DFT results

Compound & Space group & Theory & Result \\
\hline
LaP (lanthanum phosphide) & P6₃/mmc, no. 194 & HSEsol & volume of the unit cell 653.3 Å³; number of atoms in the cell 24 \\
Sr₉P₅N & Cm, no. 8 & PET-OMat-S (machine-learned potential) & volume of the unit cell (Z = 2) 933.2 Å³ \\
TaWN2 & P-3m1 & SevenNet-l3i5 (machine-learned potential) & volume of the unit cell (4 atoms) 42.41 Å³ \\
CsMnBr₃ (cesium manganese tribromide) & P6₃/mmc, no. 194 & PBE0 & volume of the unit cell 344.7 Å³; number of formula units Z 2; volume per atom 34.47 Å³ \\
GdPd₂Si₂ & Fmmm, no. 69 & HSE06 & volume of the unit cell 343.3 Å³; number of formula units Z 4 \\
CaYIr & F-43m, no. 216 & r2SCAN & volume of the unit cell 312.4 Å³; number of atoms in the cell 12; volume per atom 26.03 Å³ \\
Ba₈AuGa₂ & C2/m, no. 12 & r2SCAN & volume of the unit cell (Z = 2) 956.1 Å³ \\
K₂FeO₄ (potassium ferrate(VI)) & P-3m1, no. 164 & r2SCAN & volume of the unit cell (14 atoms) 239.3 Å³; volume per atom 17.09 Å³ \\
Zr(OH)2F2·5H2O & P-1 & r²SCAN+rVV10 & volume of the unit cell 361.7 Å³; number of formula units Z 2; volume per atom 8.220 Å³ \\
Ag2CdSiSe4 & C2 & PBEsol & volume of the unit cell 400.3 Å³; number of formula units Z 2; volume per atom 25.02 Å³ \\
Ag2CuMnO4 & P2/m & r²SCAN+U & volume of the unit cell 95.92 Å³; number of atoms in the cell 8 \\
K₂Ca₂IBr₅ & P1, no. 1 & HSE06 & volume of the unit cell 384.8 Å³; number of atoms in the cell 10; volume per atom 38.48 Å³ \\
AgBi₂Se₃F & P2₁/m, no. 11 & r2SCAN & volume of the unit cell (14 atoms) 345.8 Å³ \\
Li₂MnTeO₆ & P-31c, no. 163 & r²SCAN+rVV10 & volume of the unit cell 202.6 Å³; number of formula units Z 2; volume per atom 10.13 Å³ \\
InGaSbAs & R3m, no. 160 & r2SCAN & volume of the unit cell (hexagonal axes) 1387 Å³; number of atoms in the cell 48; volume per atom 28.89 Å³ \\
Ti₄Pt₄In₂BiSb & I-4, no. 82 & HSE06 & volume of the unit cell (Z = 2) 477.8 Å³ \\